First-principles data

- Co$_{2}$AsTe$_{2}$, isolated sheet, parallel bilayer, Te-on-Te stacking: PBEsol+DMFT electronic heat capacity coefficient γ 7.950 mJ/(mol K²)
- Ca$_{2}$Ni$_{3}$AlSi$_{4}$ (P$\bar{4}$m2): r²SCAN energy above hull 26 meV/atom, cohesive energy 4.64 eV/atom, states at Fermi level 0.40 per eV per atom, unenhanced Sommerfeld coefficient 9.5 mJ/(mol K²), density 4.21 g/cm³
- ZrTe$_{4}$ (P4/mcc): PET-OMAD-S (machine-learned potential) lowest optical phonon at the zone centre (negative if imaginary) 58.61 cm⁻¹, mean linear thermal expansion coefficient at 300 K 9.134 10⁻⁶/K, mean Grüneisen parameter at 300 K 0.654, heat capacity at constant pressure at 300 K 121.80 J/(mol K), entropy at 298.15 K 213.05 J/(mol K)
- Sr3Zn2Ge2 (C2/m): r²SCAN energy above hull 86 meV/atom, cohesive energy 2.80 eV/atom, states at Fermi level 0.46 per eV per atom, unenhanced Sommerfeld coefficient 7.56 mJ/(mol K²), density 4.69 g/cm³
- NbO (Pm-3m), +1% biaxial strain in the (110) plane: PBEsol+DMFT electronic heat capacity coefficient γ 2.742 mJ/(mol K²) [experiment: unstrained NbO (ordered defect NaCl, Pm-3m): Sommerfeld coefficient 2.48 mJ/(mol K²)]
- LiSnN (C2/m): r2SCAN+rVV10 energy above hull 49 meV/atom, cohesive energy 3.61 eV/atom, states at Fermi level 0.03 per eV per atom, unenhanced Sommerfeld coefficient 0.24 mJ/(mol K²), density 5.28 g/cm³, formation energy with spin-orbit coupling -0.309 eV/atom
- Cm$_{3}$CoAl$_{3}$Ge$_{2}$ (P$\bar{6}$2m): r²SCAN energy above hull 11 meV/atom, cohesive energy 4.49 eV/atom, states at Fermi level 0.33 per eV per atom, unenhanced Sommerfeld coefficient 0.94 ×10⁻⁴ k_B/K per atom, density 9.52 g/cm³, net moment 21.86 μB per formula unit
- WNb$_{3}$S$_{7}$Te (Pm): PBEsol+DMFT electronic heat capacity coefficient γ 17.88 mJ/(mol K²)
- EuIrIn$_{4}$ (Pmma): r²SCAN energy above hull 5 meV/atom, cohesive energy 3.65 eV/atom, states at Fermi level 0.41 per eV per atom, unenhanced Sommerfeld coefficient 5.76 mJ/(mol K²), density 9.44 g/cm³, formation energy with spin-orbit coupling -0.498 eV/atom
- Mg7Al10 (R-3m): r²SCAN energy above hull 85 meV/atom, cohesive energy 2.75 eV/atom, states at Fermi level 0.36 per eV per atom, unenhanced Sommerfeld coefficient 14.6 mJ/(mol K²), density 2.13 g/cm³
- CuWS4 (P2/c), at 6 GPa: PBEsol+DMFT electronic heat capacity coefficient γ 7.614 mJ/(mol K²)
- RhNb$_{3}$Se$_{6}$ (P6$_{3}$22): r²SCAN energy above hull 26 meV/atom, cohesive energy 4.91 eV/atom, states at Fermi level 0.45 per eV per atom, unenhanced Sommerfeld coefficient 10.5 mJ/(mol K²), density 7.13 g/cm³